monoclinic NaSbTe₂ (C2/m) | PET-MAD-S 1.6 (machine-learned potential) | unit cell volume (8 atoms): 254.2 Å³ | volume per atom: 31.77 Å³
tetragonal Ta₃WMo₂ (P4/mmm) | PET-MAD-S 1.6 (machine-learned potential) | volume of the unit cell: 100.9 Å³ | number of formula units Z: 1
tetragonal NiCuAl₂ (P4/mmm) | DFT (PBE) | volume of the conventional unit cell (Z = 1): 50.65 Å³
orthorhombic Pt₂SnGe (Pmmn) | DFT (r2SCAN) | cell volume: 149.2 Å³ | number of formula units Z: 2
triclinic VTcCl₆ (P1) | r2SCAN+rVV10 | conventional cell volume (Z = 1): 176.7 Å³
tetragonal SrAg₂Sn₂ (I4/mmm) | TM | volume of the unit cell (10 atoms): 248.2 Å³
hexagonal titanium ditelluride (TiTe₂) (P6₃/mmc) | r2SCAN+D3(BJ) | unit cell volume (6 atoms): 166.9 Å³ | volume per atom: 27.82 Å³
rock-salt YAs (Fm-3m) | DFT-LDA | conventional cell volume (Z = 4): 184.9 Å³
CdMoN2 (P63/mmc) | DFT (r2SCAN) | conventional cell volume: 90.00 Å³ | number of atoms in the cell: 8
monoclinic Ta₂Au (C2/m) | DFT (r2SCAN) | unit-cell volume: 213.2 Å³ | number of formula units Z: 4
monoclinic ZrNbSe₂Te₂ (P2/m) | DFT (PBE) | conventional cell volume (Z = 1): 169.5 Å³
orthorhombic Ca₃PbSe₄ (Pmmm) | hybrid DFT (HSE06) | conventional cell volume: 217.3 Å³ | number of formula units Z: 1